Calculated properties

DFT (r2SCAN) predicts that trigonal ZrNbMn₃Ga (space group P3̄m1) has a volume of the conventional unit cell (Z = 2) of 188.9 Å³ and a volume per atom of 15.74 Å³.
DFT-PBEsol gives orthorhombic SrCuPt (space group Imma) a volume of the conventional unit cell (Z = 4) of 223.3 Å³ and a volume per atom of 18.60 Å³.
rVV10 predicts that Ca4ClF3At4 (space group I-42m) has a volume of the conventional unit cell (Z = 2) of 660.6 Å³.
DFT (r2SCAN) predicts that t-HfO₂ has a volume of the conventional unit cell (Z = 2) of 65.61 Å³.
PBE+D3(BJ) gives trigonal MoReS₃Se (space group P3m1) a volume of the conventional unit cell (Z = 2) of 211.8 Å³.
MS2 predicts that α-Mg₃Bi₂ has a volume of the conventional unit cell of 137.8 Å³, a number of atoms in the cell of 5 and a volume per atom of 27.56 Å³.
DFT (r2SCAN) predicts that AuCd-type MoPt has a volume of the conventional unit cell (Z = 2) of 60.48 Å³.
DFT (r2SCAN) gives Cs3Na3Se4Cl2 (space group P-62m) a volume of the conventional unit cell of 412.2 Å³ and a number of formula units Z of 1.
DFT (r2SCAN) predicts that orthorhombic Ag₂ZrGa (space group Pmma) has a volume of the conventional unit cell (Z = 20) of 1464 Å³ and a volume per atom of 18.30 Å³.
r²SCAN+U gives monoclinic AgCr(SO₄)₂ (space group C2/m) a volume of the conventional unit cell of 299.0 Å³ and a number of formula units Z of 2.
DFT (r2SCAN) predicts that Gd2Ni2O5 (space group C2/c) has a volume of the conventional unit cell (36 atoms) of 425.9 Å³.
PET-OMAD-S (machine-learned potential) predicts that HfTi3 (space group Pm-3m) has a volume of the conventional unit cell of 71.46 Å³ and a number of formula units Z of 1.
PBE0 gives HfB2O5 (space group P21/c) a volume of the conventional unit cell of 271.0 Å³ and a number of atoms in the cell of 32.
MS1 predicts that monoclinic SnGe₂SiSe₈ (space group P2) has a volume of the conventional unit cell of 365.1 Å³ and a number of atoms in the cell of 12.
DFT (r2SCAN) gives orthorhombic InGa₂BO₆ (space group Pnma) a volume of the conventional unit cell (40 atoms) of 398.8 Å³.
DFT (r2SCAN) gives tetragonal Li₁₁Sm₂Ir₃ (space group P4/mmm) a volume of the conventional unit cell (Z = 1) of 313.4 Å³ and a volume per atom of 19.59 Å³.
HSE06+D3 gives chalcopyrite AgAlTe₂ a volume of the conventional unit cell (Z = 4) of 467.4 Å³ and a volume per atom of 29.21 Å³.
DFT (r2SCAN) gives tetragonal Ba₂YO₃F (space group P4/nmm) a volume of the conventional unit cell (Z = 2) of 260.5 Å³.
SevenNet-0 (machine-learned potential) gives rhombohedral Si₄CSn₃ (space group R3m) a volume of the conventional unit cell (hexagonal axes) of 552.6 Å³ and a number of formula units Z of 3.
DFT (r2SCAN) gives La2PdPt4Sb3 (space group P-4m2) a volume of the conventional unit cell of 220.5 Å³, a number of formula units Z of 1 and a volume per atom of 22.05 Å³.
DFT-PBEsol predicts that VZnCd2In3 (space group C2/m) has a volume of the conventional unit cell (14 atoms) of 287.4 Å³ and a volume per atom of 20.53 Å³.
DFT (r2SCAN) gives Al2GeO5 (space group Cmcm) a volume of the conventional unit cell (Z = 4) of 315.4 Å³ and a volume per atom of 9.857 Å³.
SevenNet-0 (machine-learned potential) predicts that orthorhombic La₃CeCu₂O₈ (space group Amm2) has a volume of the conventional unit cell (Z = 2) of 397.0 Å³ and a volume per atom of 14.18 Å³.
DFT (r2SCAN) gives monoclinic GdAl₂₃Si₆O₄₈ (space group Pm) a volume of the conventional unit cell (78 atoms) of 748.8 Å³ and a volume per atom of 9.600 Å³.
r²SCAN+D3(BJ)-ATM gives orthorhombic YScO₃ (space group Imma) a volume of the conventional unit cell of 248.4 Å³ and a number of atoms in the cell of 20.
rev-vdW-DF2 predicts that tetragonal H₂O (space group P4₂nm) has a volume of the conventional unit cell (Z = 2) of 36.74 Å³ and a volume per atom of 6.124 Å³.
MACE-MPA-0 (machine-learned potential) gives cubic SrZrO3 (space group Pm-3m) a volume of the conventional unit cell (Z = 1) of 73.90 Å³.
DFT (r2SCAN) predicts that tetragonal CrGeTaN₄ (space group P4₁22) has a volume of the conventional unit cell (28 atoms) of 298.2 Å³ and a volume per atom of 10.65 Å³.
MACE-MPA-0 (machine-learned potential) gives tetragonal PbGeTi₂O₆ (space group I4mm) a volume of the conventional unit cell of 285.3 Å³, a number of formula units Z of 2 and a volume per atom of 14.27 Å³.
r²SCAN+rVV10 predicts that Li2ZnSiTe2Se2 (space group Pc) has a volume of the conventional unit cell (16 atoms) of 405.1 Å³ and a volume per atom of 25.32 Å³.
optB88-vdW predicts that alpha-SnS (space group Pnma) has a volume of the conventional unit cell (Z = 4) of 201.6 Å³ and a volume per atom of 25.20 Å³.
DFT-PBE gives SnGeO4 (space group I41/a) a volume of the conventional unit cell of 259.0 Å³, a number of formula units Z of 4 and a volume per atom of 10.79 Å³.